Calculated properties

Compound  Symmetry  Case  Functional  Remark  Result
CsScMo2O8  P-3m1  O vacancy, site 6i at 0.17 0.83 0.35  DD-RSH-CAM  further charges may be stable  transition level above valence band (+2/+1) 4.06 eV; transition level below conduction band (+2/+1) 3.55 eV; transition level above valence band (+1/0) 6.14 eV; transition level below conduction band (+1/0) 1.47 eV
AlVO4  P-1  Mg on Al's site, site 2i at 0.46 0.38 0.71  r2SCAN with HSE06 band edges  further charges may be stable  transition level above valence band (0/-1) 1.16 eV; transition level below conduction band (0/-1) 3.55 eV
spinel Sn3N4  -  N self-interstitial (N(i))  HSE  further charges may be stable  transition level above valence band (+3/+2) 0.92 eV; transition level below conduction band (+3/+2) 0.72 eV; transition level above valence band (+2/+1) 0.95 eV; transition level below conduction band (+2/+1) 0.69 eV
theta-Al2O3  -  vacancy–H defect pair (Va(Al)–H(i))  r²SCAN  -  transition level above valence band (0/-1) 0.35 eV; transition level above valence band (-1/-2) 1.20 eV
wurtzite GaN  P63mc  C on N's site next to Si on Ga's site  HSE  -  transition level above valence band (+1/0) 0.21 eV; transition level below conduction band (+1/0) 2.98 eV
La3AgSiS7  P6_3  Ce on the La site (Ce(La))  r2SCAN with HSE06 band edges  -  transition level above valence band (+1/0) 0.80 eV; transition level below conduction band (+1/0) 2.00 eV
MgHg2CdTe4 (magnesium mercury cadmium telluride)  I-42m  Li on the Mg site (Li(Mg))  HSE  further charges may be stable  transition level above valence band (+1/-1) 0.12 eV; transition level below conduction band (+1/-1) 0.99 eV
Sc2(CN2)3  R-3c  N self-interstitial (N(i))  DD-RSH-CAM  -  transition level above valence band (+1/-1) 3.26 eV; transition level below conduction band (+1/-1) 2.72 eV; transition level above valence band (-1/-3) 4.00 eV; transition level below conduction band (-1/-3) 1.98 eV
HgCd2S3  Cc  La on Hg's site  HSE  further charges may be stable  transition level above valence band (+1/0) 1.51 eV; transition level below conduction band (+1/0) 0.01 eV
ZnSe (zinc selenide)  -  Zr on the Zn site (Zr(Zn))  r2SCAN with HSE06 band edges  further charges may be stable  transition level above valence band (+2/+1) 1.35 eV; transition level below conduction band (+2/+1) 1.07 eV; transition level above valence band (+1/0) 2.16 eV; transition level below conduction band (+1/0) 0.26 eV
MgZn2(AsO4)2  P2_1/c  vacant Mg site (Va(Mg))  r2SCAN with HSE06 band edges  further charges may be stable  transition level above valence band (-1/-2) 2.32 eV; transition level below conduction band (-1/-2) 2.57 eV
InGaN2 (indium gallium nitride)  I-42d  Ce on the In site (Ce(In))  HSE  further charges may be stable  transition level above valence band (+1/0) 1.49 eV; transition level below conduction band (+1/0) 0.01 eV
Ca5ZnO6 (calcium zinc oxide)  C2/m  vacant O site (Va(O)), site 8j at 0.24 0.34 0.75  r2SCAN with HSE06 band edges  further charges may be stable  transition level above valence band (+2/+1) 2.84 eV; transition level below conduction band (+2/+1) 2.30 eV; transition level above valence band (+1/0) 3.33 eV; transition level below conduction band (+1/0) 1.82 eV
a-Ta28.57O71.43  -  Fe on the Ta site (Fe(Ta)), mean over sites  HSE  this method failed its lab check; a learned potential made the glass; the carrier often lies away from the defect  transition level above valence band (-3/-4) 4.82 eV; transition level below conduction band (-3/-4) 0.06 eV
SiO2  Cc  F on the O site (F(O)), site 4a at 0.44 0.44 0.02  HSE  -  transition level above valence band (+1/0) 4.91 eV; transition level below conduction band (+1/0) 2.58 eV; transition level above valence band (0/-1) 5.00 eV; transition level below conduction band (0/-1) 2.49 eV
Hf2RuPdBi2 intermetallic  I-42d  vacant Ru site (Va(Ru))  DD-RSH-CAM  -  transition level above valence band (+2/+1) 0.56 eV; transition level below conduction band (+2/+1) 0.01 eV; transition level above valence band (+1/0) 0.57 eV; transition level below conduction band (+1/0) 0.00 eV